Formula & Space group & Method & Remark & Net magnetic moment [μB per formula unit] \\
\hline
cubic CoOsBa$_{2}$O$_{6}$ & Fm-3m & DFT-PBEsol & not the ground state & 4.02 \\
tetragonal RuCsSiO$_{5}$ & P4/nmm & DFT-r2SCAN & - & 0.00 \\
trigonal Sc$_{9}$K$_{2}$RbTe$_{12}$ & P-31m & r2SCAN+rVV10 & - & 0.00 \\
Fe3GaAl2 & Pmmm & DFT-r2SCAN & - & 0.00 \\
monoclinic InScS$_{2}$ & P2$_{1}$/m & r2SCAN+rVV10 & - & 0.00 \\
trigonal gadolinium monoxide & P3m1 & DFT-r2SCAN & the magnetic order is undecided & 2.8 \\
tetragonal Ni$_{6}$CoPt & P4/mmm & BLYP & another spin order may be lower & 5.74 \\
tetragonal Sn$_{2}$Ni$_{2}$Y & I4/mmm & DFT-r2SCAN & - & 0.00 \\